Simulation summary

DFT (r2SCAN) run on CoCu2BaSe4 (Ama2, #40), for T = 300 K finished: cubic anharmonic force as a percentage of the harmonic force at classical thermal displacements = 26, percentage contribution of four-phonon processes to the scattering of heat-carrying phonons = 8, wave-like tunneling share of κ_L in percent = 11
DFT (r2SCAN) run on SnSc3K3S8 (R-3m, #166), for T = 300 K finished: cubic anharmonic force as a percentage of the harmonic force at classical thermal displacements = 19, percentage contribution of four-phonon processes to the scattering of heat-carrying phonons = 6, wave-like tunneling share of κ_L in percent = 12
r2SCAN+U run on AlFeZnO4 (Imma, #74), for T = 300 K finished: cubic anharmonic force as a percentage of the harmonic force at classical thermal displacements = 14, percentage contribution of four-phonon processes to the scattering of heat-carrying phonons = 3, wave-like tunneling share of κ_L in percent = 2
DFT (r2SCAN) run on Ba3Ti2O7 (Fmm2), at 300 K finished: cubic anharmonic force as a percentage of the harmonic force at classical thermal displacements = 14, percentage contribution of four-phonon processes to the scattering of heat-carrying phonons = 6, wave-like tunneling share of κ_L in percent = 11
DFT (r2SCAN) run on ZrMgO3 (R-3, #148), for T = 300 K finished: cubic anharmonic force as a percentage of the harmonic force at classical thermal displacements = 14, percentage contribution of four-phonon processes to the scattering of heat-carrying phonons = 4, wave-like tunneling share of κ_L in percent = 5
DFT (r2SCAN) run on Zr3Ge (P4_2/n, #86), for T = 300 K finished: cubic anharmonic force as a percentage of the harmonic force at classical thermal displacements = 14, percentage contribution of four-phonon processes to the scattering of heat-carrying phonons = 4, wave-like tunneling share of κ_L in percent = 6
DFT (r2SCAN) run on alpha-Ta2C (P-3m1, #164), for T = 300 K finished: cubic anharmonic force as a percentage of the harmonic force at classical thermal displacements = 10, percentage contribution of four-phonon processes to the scattering of heat-carrying phonons = 14, wave-like tunneling share of κ_L in percent = 0.00
DFT (r2SCAN) run on AlTiN2 (P4/mmm), at 600 K finished: cubic anharmonic force as a percentage of the harmonic force at classical thermal displacements = 17, percentage contribution of four-phonon processes to the scattering of heat-carrying phonons = 12, wave-like tunneling share of κ_L in percent = 4
DFT (r2SCAN) run on VAlY3S7 (P6_3, #173), for T = 600 K finished: cubic anharmonic force as a percentage of the harmonic force at classical thermal displacements = 24, percentage contribution of four-phonon processes to the scattering of heat-carrying phonons = 10, wave-like tunneling share of κ_L in percent = 27
DFT (r2SCAN) run on ReZnSr2O6 (I4/m, #87), for T = 300 K finished: cubic anharmonic force as a percentage of the harmonic force at classical thermal displacements = 16, percentage contribution of four-phonon processes to the scattering of heat-carrying phonons = 14, wave-like tunneling share of κ_L in percent = 26
DFT (r2SCAN) run on IrGeP (Pmn2_1, #31), for T = 300 K finished: cubic anharmonic force as a percentage of the harmonic force at classical thermal displacements = 13, percentage contribution of four-phonon processes to the scattering of heat-carrying phonons = 3, wave-like tunneling share of κ_L in percent = 0.00
DFT (r2SCAN) run on Sr2LaSbO6 (R-3), at 300 K finished: cubic anharmonic force as a percentage of the harmonic force at classical thermal displacements = 15, percentage contribution of four-phonon processes to the scattering of heat-carrying phonons = 24, wave-like tunneling share of κ_L in percent = 33
DFT (r2SCAN) run on ZnMgO2 (Pna2_1, #33), for T = 600 K finished: cubic anharmonic force as a percentage of the harmonic force at classical thermal displacements = 28, percentage contribution of four-phonon processes to the scattering of heat-carrying phonons = 12, wave-like tunneling share of κ_L in percent = 4
DFT (r2SCAN) run on MoDyB4 (Pbam, #55), for T = 600 K finished: cubic anharmonic force as a percentage of the harmonic force at classical thermal displacements = 16, percentage contribution of four-phonon processes to the scattering of heat-carrying phonons = 3, wave-like tunneling share of κ_L in percent = 3
DFT (r2SCAN) run on La2YInO6 (P21/c), at 300 K finished: cubic anharmonic force as a percentage of the harmonic force at classical thermal displacements = 16, percentage contribution of four-phonon processes to the scattering of heat-carrying phonons = 14, wave-like tunneling share of κ_L in percent = 18
DFT (r2SCAN) run on CuYSe2 (C2/m, #12), for T = 300 K finished: cubic anharmonic force as a percentage of the harmonic force at classical thermal displacements = 22, percentage contribution of four-phonon processes to the scattering of heat-carrying phonons = 14, wave-like tunneling share of κ_L in percent = 6
DFT (r2SCAN) run on VLiRb2O4 (Cmc2_1, #36), for T = 300 K finished: cubic anharmonic force as a percentage of the harmonic force at classical thermal displacements = 17
r2SCAN+rVV10 run on TeO2 (C2/c, #15), for T = 600 K finished: cubic anharmonic force as a percentage of the harmonic force at classical thermal displacements = 18, percentage contribution of four-phonon processes to the scattering of heat-carrying phonons = 16, wave-like tunneling share of κ_L in percent = 8
DFT (r2SCAN) run on BaAlF5 (P212121), at 300 K finished: cubic anharmonic force as a percentage of the harmonic force at classical thermal displacements = 16, percentage contribution of four-phonon processes to the scattering of heat-carrying phonons = 9, wave-like tunneling share of κ_L in percent = 19
r2SCAN+U+rVV10 run on NiMn2O8 (P-3), at 300 K finished: cubic anharmonic force as a percentage of the harmonic force at classical thermal displacements = 15, percentage contribution of four-phonon processes to the scattering of heat-carrying phonons = 20, wave-like tunneling share of κ_L in percent = 8
DFT (r2SCAN) run on Ce2AuP2O (P-1), at 600 K finished: cubic anharmonic force as a percentage of the harmonic force at classical thermal displacements = 28, percentage contribution of four-phonon processes to the scattering of heat-carrying phonons = 11, wave-like tunneling share of κ_L in percent = 11
r2SCAN+U run on SrCo4O8 (C2/m), at 300 K finished: cubic anharmonic force as a percentage of the harmonic force at classical thermal displacements = 13, percentage contribution of four-phonon processes to the scattering of heat-carrying phonons = 4, wave-like tunneling share of κ_L in percent = 2
DFT (r2SCAN) run on β-GaO2H, for T = 300 K finished: cubic anharmonic force as a percentage of the harmonic force at classical thermal displacements = 16, percentage contribution of four-phonon processes to the scattering of heat-carrying phonons = 5, wave-like tunneling share of κ_L in percent = 2
DFT (r2SCAN) run on Cu3Au-type Ir3V, for T = 300 K finished: cubic anharmonic force as a percentage of the harmonic force at classical thermal displacements = 14, percentage contribution of four-phonon processes to the scattering of heat-carrying phonons = 14, wave-like tunneling share of κ_L in percent = 2
DFT (r2SCAN) run on SnZnCu2Se2S2 (Fmm2, #42), for T = 300 K finished: cubic anharmonic force as a percentage of the harmonic force at classical thermal displacements = 22, percentage contribution of four-phonon processes to the scattering of heat-carrying phonons = 17, wave-like tunneling share of κ_L in percent = 2
r2SCAN+U run on VCr2InO6 (R3, #146), for T = 600 K finished: cubic anharmonic force as a percentage of the harmonic force at classical thermal displacements = 21, percentage contribution of four-phonon processes to the scattering of heat-carrying phonons = 5, wave-like tunneling share of κ_L in percent = 10
r2SCAN+rVV10 run on Ba4ZrSe6 (R-3c), at 600 K finished: cubic anharmonic force as a percentage of the harmonic force at classical thermal displacements = 26, percentage contribution of four-phonon processes to the scattering of heat-carrying phonons = 10, wave-like tunneling share of κ_L in percent = 30
DFT (r2SCAN) run on Ti3B4 (Immm, #71), for T = 300 K finished: cubic anharmonic force as a percentage of the harmonic force at classical thermal displacements = 12, percentage contribution of four-phonon processes to the scattering of heat-carrying phonons = 1, wave-like tunneling share of κ_L in percent = 0.00
DFT (r2SCAN) run on SrP2O6 (P2_1/c, #14), for T = 600 K finished: cubic anharmonic force as a percentage of the harmonic force at classical thermal displacements = 19, percentage contribution of four-phonon processes to the scattering of heat-carrying phonons = 28, wave-like tunneling share of κ_L in percent = 38
r2SCAN+U run on InGeWO6 (P4_2nm, #102), for T = 600 K finished: cubic anharmonic force as a percentage of the harmonic force at classical thermal displacements = 18, percentage contribution of four-phonon processes to the scattering of heat-carrying phonons = 6, wave-like tunneling share of κ_L in percent = 11
DFT (r2SCAN) run on Sb3O4F (P2_1/c, #14), for T = 300 K finished: cubic anharmonic force as a percentage of the harmonic force at classical thermal displacements = 16, percentage contribution of four-phonon processes to the scattering of heat-carrying phonons = 13, wave-like tunneling share of κ_L in percent = 20
r2SCAN+rVV10 run on CdI2 (R-3m, #166), for T = 300 K finished: cubic anharmonic force as a percentage of the harmonic force at classical thermal displacements = 24, percentage contribution of four-phonon processes to the scattering of heat-carrying phonons = 11, wave-like tunneling share of κ_L in percent = 10